SrMnSnBr6 (P-31c) by r2SCAN+SOC => magnetic anisotropy constant -0.035 MJ/m³, magnetic anisotropy energy -0.063 meV per magnetic atom
ZnFe2MoN (P4/mmm) by r2SCAN+SOC => magnetic anisotropy constant 2.00 MJ/m³, magnetic anisotropy energy 0.37 meV per magnetic atom